Simulation summary

orthorhombic TlBF4 (Pnma) / DFT (r2SCAN) / static dielectric constant κ: 9.1
wolframite-type GaTaO4 (P2/c), -0.5% uniaxial strain along [100] / DFT (PBEsol) / static dielectric constant κ: 22.5